DFT results

| compound | symmetry | theory | result |
|---|---|---|---|
| CaFeIrSi<sub>2</sub> | I-4m2, No. 119 | DFT (r2SCAN) | mean Fe spin magnetic moment including the spin polarization it induces 1.93 μB |
| TlGdMo<sub>2</sub>O<sub>8</sub> | P-3m1, No. 164 | DFT (r2SCAN) | mean Gd spin magnetic moment including the spin polarization it induces 7 μB |